TlOCl in #59 was studied in MACE-MPA-0+D3(BJ) (machine-learned potential), where its cell volume V equals 123.1 Å³ and its number of atoms in the cell equals 6.
Within DFT (PBEsol), BaCuIn3 in #119 is found to have a cell volume V (Z = 2) of 260.7 Å³.
Within r²SCAN+rVV10, C14H18N4 in #7 is found to have a cell volume (Z = 2) of 610.6 Å³.
Within r²SCAN+SOC, YZnIn5 in #123 is found to have a conventional cell volume of 169.7 Å³, a number of atoms in the cell of 7 and a volume per atom of 24.25 Å³.
Within DFT-LDA, TiReS2Se2 in P-6m2 is found to have a cell volume V of 111.2 Å³, a number of atoms in the cell of 6 and a volume per atom of 18.53 Å³.
Hf2Ti3Mo3N8 in #6 was studied in DFT (PBE), where its volume of the unit cell (16 atoms) equals 167.8 Å³.
V6GaFe in Pm-3 was studied in r2SCAN meta-GGA, where its cell volume equals 102.6 Å³ and its number of formula units Z equals 1.
Within r2SCAN meta-GGA, Zr2TiN in #71 is found to have a unit cell volume of 135.4 Å³ and a number of atoms in the cell of 8.
TiV2O4 in #62 was studied in r²SCAN+U, where its cell volume V equals 321.7 Å³ and its number of atoms in the cell equals 28.
YbAg2 in I4/mmm was studied in r2SCAN meta-GGA, where its unit cell volume (6 atoms) equals 127.6 Å³.
Within rev-vdW-DF2, ZnS2C2O6F6 in #148 is found to have a unit cell volume (hexagonal axes, Z = 3) of 648.5 Å³ and a volume per atom of 12.72 Å³.
Ge2As4S9F2 in #12 was studied in HSE06+D3, where its unit cell volume (68 atoms) equals 1565 Å³ and its volume per atom equals 23.01 Å³.
SnTaSe2 in #187 was studied in r2SCAN meta-GGA, where its unit cell volume equals 94.56 Å³, its number of atoms in the cell equals 4 and its volume per atom equals 23.64 Å³.
corundum-type Ga2O3 was studied in r2SCAN meta-GGA, where its cell volume V (hexagonal axes, 30 atoms) equals 289.2 Å³.
Th2Ag in #140 was studied in r²SCAN+D3(BJ)-ATM, where its unit cell volume equals 331.8 Å³, its number of formula units Z equals 4 and its volume per atom equals 27.65 Å³.
Within r²SCAN+U, Li5Fe2O7 in #2 is found to have a unit cell volume (28 atoms) of 233.8 Å³.
Within DFT (PBE), NaBiHf2O6 in #99 is found to have a volume of the unit cell (Z = 1) of 143.0 Å³.
Within BEEF-vdW, CaSb2S4 in #166 is found to have a unit-cell volume (hexagonal axes, Z = 3) of 544.8 Å³.
CsZnScSe3 in #63 was studied in r2SCAN meta-GGA, where its cell volume (24 atoms) equals 679.2 Å³.
HfZrSnC in P-6m2 was studied in optB88-vdW, where its conventional cell volume equals 142.6 Å³ and its number of formula units Z equals 2.
CdHg3TeSe3 in Cm was studied in DFT-LDA, where its unit-cell volume (16 atoms) equals 469.9 Å³.
Within r2SCAN meta-GGA, Ti5Sn in P21/m is found to have a unit cell volume (12 atoms) of 214.6 Å³ and a volume per atom of 17.88 Å³.
Within HSE06 hybrid DFT, Cs2CdZnF6 in #139 is found to have a conventional cell volume of 334.8 Å³, a number of formula units Z of 2 and a volume per atom of 16.74 Å³.
CuMg2InSe4 in #121 was studied in HSE06 hybrid DFT, where its conventional cell volume equals 410.6 Å³, its number of formula units Z equals 2 and its volume per atom equals 25.66 Å³.
Within r²SCAN+rVV10, NbTiS4 in #187 is found to have a unit-cell volume of 117.6 Å³ and a number of formula units Z of 1.
V6RhPd in #200 was studied in MACE-MPA-0 (machine-learned potential), where its volume of the unit cell equals 108.8 Å³ and its number of atoms in the cell equals 8.
Within PET-OMat-S (machine-learned potential), Cs3AuC4N4 in #161 is found to have a unit cell volume (hexagonal axes, 72 atoms) of 1885 Å³.
Within rev-vdW-DF2, Hf4SnS10 in #12 is found to have a cell volume of 669.3 Å³, a number of atoms in the cell of 30 and a volume per atom of 22.31 Å³.
YTiAu6 in P1 was studied in PET-OMat-S (machine-learned potential), where its volume of the unit cell equals 149.5 Å³, its number of atoms in the cell equals 8 and its volume per atom equals 18.69 Å³.
Within r2SCAN meta-GGA, PuCo3B2 in #191 is found to have a cell volume V (6 atoms) of 64.74 Å³ and a volume per atom of 10.79 Å³.
Within HISS, Hf2Sn2O in #164 is found to have a conventional cell volume (Z = 1) of 99.04 Å³.
Within r²SCAN+SOC, In2GaAlSb2P2 in #1 is found to have a cell volume V of 216.1 Å³, a number of formula units Z of 1 and a volume per atom of 27.01 Å³.